First-principles data

| formula | space group | theory | result |
|---|---|---|---|
| In4P2AsSb | I-42m | PET-OMAD-S (machine-learned potential) | volume of the conventional unit cell (16 atoms) 451.2 Å³; volume per atom 28.20 Å³ |
| BaYS2F | P4/mmm | DFT-PBEsol | unit cell volume (Z = 1) 120.6 Å³ |